Computed values

With r2SCAN meta-GGA, we obtain for trigonal SnBaTeO6 (space group P-31c, no. 163) a formation energy per atom of -1.96 eV atom⁻¹. With r2SCAN meta-GGA, we obtain for orthorhombic TcCaO3 (space group Pnma, no. 62) (600 K) a lattice contribution to the thermal conductivity of 4.5 W/m-K, a lattice thermal conductivity κl in the absence of isotopic disorder of 4.5 W/m-K, a κ_lat (grain size 100 nm) of 3.7 W/m-K, a phononic thermal diffusivity of 1.3 mm²/s, an isochoric heat capacity Cv of 3.34 MJ/(m³ K) and a heat-capacity-weighted anharmonic linewidth-to-frequency ratio in percent of 3.5. Calculations on 6H-perovskite CaBa3Sb2O9 with r2SCAN meta-GGA yield an αe of 2.79, an Eb (electron polaron) of 130 meV, a conduction-band polaron mass of 0.81 mₑ and an average longitudinal optical (LO) phonon energy of 45 meV. With r2SCAN + spin-orbit coupling, we obtain for cubic cadmium oxide (CdO) (space group Pm-3n, no. 223) a SO split-off energy of 0.027 eV, a valence-band spin splitting of 0.00 meV, a valence-band linear Rashba/Dresselhaus spin-splitting coefficient of 0.00 eV Å, a spin-orbit-induced spin splitting in the conduction band of 0.00 meV and a SOC-induced spin-splitting parameter α (conduction band) of 0.00 eV Å. Calculations on the TmTl(100)/monoclinic BiVO4(010) interface with r2SCAN+rVV10 with HSE06 band edges (remark: this method failed a lab check: a barrier's change between two metals on one substrate; 4f levels left out) yield a φBp of 2.93 eV. With LDA+U, we obtain for trigonal MnBa2O3 (space group P-3m1, no. 164) (under 8 GPa) a highest spin moment of any atom of 4.686 μ_B. With r2SCAN+rVV10, we obtain for triclinic C9H22ClNO6 (space group P-1, no. 2) an effective mass of electrons at an angle of 12° to the crystallographic c axis of 1.2 mₑ, an electron effective mass along a direction 5° from [1−10] of 2.2 mₑ and an electron effective mass along a direction 18° from [110] of 4.1 mₑ. With DFT (PBEsol), we obtain for rhombohedral ordered Hg0.5Cd0.5Se0.5Te0.5 (space group R3m, no. 160) an atomic volume of 31.5 Å3/atom. With r2SCAN meta-GGA, we obtain for trigonal Cd2Pd2MgBa (space group P-3m1, no. 164) (lattice parameters set to BaMgPd2Zn2 values) a lowest Γ-point phonon frequency excluding acoustic modes (imaginary reported as negative) of 32.26 cm^-1. With r2SCAN meta-GGA, we obtain for orthorhombic Pd5Rh (space group Cmmm, no. 65) a spectral reflectance R(λ) at 450 nm of 69 %, a spectral reflectance R(λ) at 550 nm of 72 %, a spectral reflectance R(λ) at 633 nm of 73 % and a spectral reflectance R(λ) at 650 nm of 74 %. With DFT (PBEsol), we obtain for CaRe4B4 (space group P42/n) a shear modulus G of 128 GPa and a Young's modulus (Y) of 329 GPa. With r2SCAN meta-GGA, we obtain for Mg(OH)F (space group Pnma) an αe of 2.61, an Eb (electron polaron) of 209 meV, a conduction-band polaron mass of 0.83 mₑ, a hole Fröhlich coupling constant of 7.02 and an average longitudinal optical (LO) phonon energy of 77 meV. Calculations on Sr2LaFeO6 (space group Fm-3m) (on the lattice of Ba2LaFeO6) with EV93 yield a calculated bandgap energy of 0.63 eV. With r2SCAN+rVV10 shifted to the HSE06 gap, we obtain for monoclinic C12H16N6O6 (space group P2_1/c, no. 14) a long-wavelength refractive index of 1.79, an optical permittivity ε_opt of 3.22, an index of refraction n for 589 nm light of 1.89, an optical anisotropy Δn in the long-wavelength limit of 0.473, a birefringence at 589 nm of 0.650 and a direct absorption onset at α = 1 μm⁻¹ of 3.27 eV. Calculations on hexagonal Ta4PuO11 (space group P6_322, no. 182) with r2SCAN+U yield a ρλ product along the least favorable axis of 193 ×10⁻¹⁶ Ω m² and a degree of transport spin polarisation of 99 %. With r2SCAN+rVV10, we obtain for triclinic C16H16Ag2F6N2O6S4 (space group P-1, no. 2) an avg. Bader vol. (Ag) of 19.8 Å³, an avg. Bader vol. (C) of 9.2 Å³, an avg. Bader vol. (O) of 17.1 Å³, an avg. Bader vol. (N) of 13.3 Å³, an avg. Bader vol. (H) of 6.1 Å³ and an avg. Bader vol. (S) of 12.4 Å³. Calculations on ScZn2Al3 (space group P6/mmm) with AM05 yield an electronic density of states near the Fermi level (within about 0.2 eV) of 0.461 states/eV per atom. Calculations on tetragonal Au5Rb4Fr (space group P4/mmm, no. 123) with HSE06 hybrid DFT yield a calculated bandgap energy of 0.46 eV. Calculations on tetragonal ordered BeSn0.5Ge0.5As2 (space group I-4, no. 82) with r2SCAN + spin-orbit coupling (remark: The undoped crystal's own electrons and holes change the coefficient by 10 μV/K or more up to 10¹⁸ per cm³ at 900 K, and the second set's often at heavier doping and lower temperature too. Those values hang on the gap, and on giving electrons and holes the same relaxation time. r2SCAN usually makes a gap too narrow. HSE06 gives these bands a gap of 1.19 eV) yield an intrinsic S at T = 600 K (DOS scattering model) of 278 μV K⁻¹ and an intrinsic S at T = 900 K (DOS scattering model) of 169 μV K⁻¹. Calculations on hole carriers in tetragonal LiSiBO4 (space group I-4, no. 82) with HSE06 + spin-orbit coupling yield a Seebeck coefficient at 300 K and a carrier concentration of 1e+18 cm⁻³ of 748 μV K⁻¹, a Seebeck coefficient at 300 K and a carrier concentration of 1e+19 cm⁻³ of 550 μV K⁻¹, a Seebeck coefficient at 300 K and a carrier concentration of 1e+20 cm⁻³ of 354 μV K⁻¹ and a Seebeck coefficient at 300 K and a carrier concentration of 1e+21 cm⁻³ of 177 μV K⁻¹. With r2SCAN meta-GGA, we obtain for orthorhombic GaIn2Rh3 (space group Cmmm, no. 65) a n(Ga 4s) per atom summed over filled states of 1.0, a gallium 4s band centre (filled states only, Fermi level at zero) of -7.68 eV, a n(Ga 4p) per atom summed over filled states of 2.0 and a gallium 4p band centre (filled states only, Fermi level at zero) of -4.28 eV. Calculations on cubic VMg3O4 (space group Pm-3m, no. 221) with r2SCAN meta-GGA yield a calculated density of 4.10 g/cm3, an energy above the lowest-energy combination of other phases of 31 meV atom⁻¹ and a cohesive energy of the solid of 5.41 eV atom⁻¹. With r2SCAN meta-GGA, we obtain for tetragonal In2Pt9Sb (space group P4/mmm, no. 123) a Fermi-level DOS including spin-orbit effects of 0.47 per eV per atom. Calculations on orthorhombic Mg2GeTe4 (space group Pnma, no. 62) (temperature: 900, bands: hse06, carriers: holes, doping: 19) with AMSET without the carriers' screening of phonons (r2SCAN's bands fitted to HSE06's, with spin-orbit coupling) yield an AMSET-predicted Seebeck coefficient α at nh = 10¹⁹ cm⁻³ and T = 900 K of 450 μV K⁻¹, an AMSET power factor S²σ at optimal hole doping at 900 K of 6.2 μW/(cm K²), a p-type PF_max (AMSET, best axis, 900 K) of 9.1 μW/(cm K²), a p-type power factor anisotropy at 900 K (AMSET, best-axis peak over worst-axis value at the same doping) of 2.4 and a maximum p-type thermoelectric figure of merit at 900 K (assumed κL) of 0.45. Calculations on hexagonal Al2MnY6 (space group P-62m, no. 189) with r2SCAN meta-GGA yield a net spin moment of 0.04 μB/atom. With r2SCAN+rVV10, we obtain for C12H15BrN2O2 (space group P21/m) an electric field gradient (EFG) Vzz at bromine nuclei of 84.6 ×10²¹ V/m², an EFG asymmetry parameter η at the Br site of 0.11, a magnitude of the Br quadrupole coupling constant of 632 MHz and a highest pure quadrupole resonance frequency of bromine of 316 MHz. With r2SCAN meta-GGA, we obtain for monoclinic Ni3Mn (space group C2/m, no. 12) an absorption cross section per unit volume of a small sphere in water from 400 to 700 nm of 16 μm²/μm³ and an absorption cross section per unit volume of a small sphere in water from 700 to 1350 nm of 4.8 μm²/μm³. With r2SCAN meta-GGA, we obtain for hexagonal Sn2InCo3 (space group P6/mmm, no. 191) a calculated density of 8.53 g/cm3, an energy above the lowest-energy combination of other phases of 34 meV atom⁻¹, a cohesive energy of the solid of 3.82 eV atom⁻¹ and a Fermi-level density of states of 0.31 per eV per atom. With HSE06 hybrid DFT, we obtain for amorphous Al51Si49 oxynitride with 39% N (remark: a learned potential made the glass) a calculated Eg (with band tails) of 4.245 eV. With r2SCAN meta-GGA, we obtain for trigonal TiAgKBr6 (space group P-31c, no. 163) a r2SCAN band gap without spin-orbit coupling of 1.12 eV. Calculations on monoclinic SnPd5 (space group C2, no. 5) (lattice parameters set to Ag5Sn values) with DFT-LDA yield an electronic density of states near the Fermi level (within about 0.2 eV) of 0.868 states/eV per atom. With PET-MAD-S 1.6 (machine-learned potential), we obtain for triclinic ordered Al0.25In0.25Ga0.5P0.25Sb0.75 (space group P1, no. 1) (83% unlike-species pairs, P1 ordering) an atomic volume of 28.1 Å3/atom.